First-principles data

Calculations on YMnO2(BO3) (P-1) with r2SCAN+U yield a volume of the unit cell (16 atoms) of 173.0 Å³.
With PET-MAD-S 1.6+D3(BJ) (machine-learned potential), we obtain for C₄H₇BrINS₂ (Cc, #9) a unit-cell volume (64 atoms) of 890.3 Å³.
Calculations on YAgTiS4 (Imma) with PET-OMat-S (machine-learned potential) yield a unit cell volume of 624.6 Å³ and a number of formula units Z of 4.
Calculations on Ba5In4Po4S7 (Imm2) with r2SCAN+rVV10 yield a unit cell volume of 1297 Å³ and a number of formula units Z of 2.